Simulation summary

When KUCl6 (C2, monoclinic) is calculated with HSE06, the maximum magnitude of the atomic-sphere moment μ(U) is 1.06 μ_B.